DFT results

compound; space group; case; method; theoretical minimum direct band gap [eV]
TiSiO4; P2; +0.8% uniaxial strain along [010]; DFT-HSE06; 5.757
ordered Sn0.75Ge0.25O; Cm, #8; -; B3LYP; 2.980